Computed values

LaMgNiIn3 (space group Pmma) | r²SCAN | cell volume (Z = 2): 266.4 Å³ | volume per atom: 22.20 Å³
Na2Mo4O13 (space group P-1) | r²SCAN | cell volume (Z = 1): 262.6 Å³ | volume per atom: 13.82 Å³
ordered Ge0.5Si0.5O2 (space group P-6m2) | LDA | cell volume: 221.8 Å³ | number of atoms in the cell: 12 | volume per atom: 18.49 Å³
Ta4Al3 (space group P6/mmm) | r²SCAN | cell volume: 115.9 Å³ | number of atoms in the cell: 7
MgYZn2Ga (space group I-4m2) | HSEsol | cell volume (10 atoms): 189.7 Å³ | volume per atom: 18.97 Å³
Pb5Se2Te3 (space group Immm) | r2SCAN+rVV10 | cell volume (20 atoms): 641.4 Å³
rock-salt InP (space group Fm-3m) | TM | cell volume (Z = 4): 162.0 Å³
LaNi4Al3 (space group R-3m) | PET-OMat-S (machine-learned potential) | cell volume (hexagonal axes): 365.6 Å³ | number of formula units Z: 3 | volume per atom: 15.23 Å³
KLiBi2O6 (space group R3) | PBEsol | cell volume (hexagonal axes): 411.8 Å³ | number of formula units Z: 3
CaPbPt3O8 (space group R3m) | MACE-MPA-0 (machine-learned potential) | cell volume (hexagonal axes, Z = 3): 557.6 Å³
MgZn2O3 (space group Immm) | r²SCAN | cell volume (Z = 2): 115.0 Å³
MoIrSi (space group F-43m) | PET-OMat-S (machine-learned potential) | cell volume: 200.7 Å³ | number of atoms in the cell: 12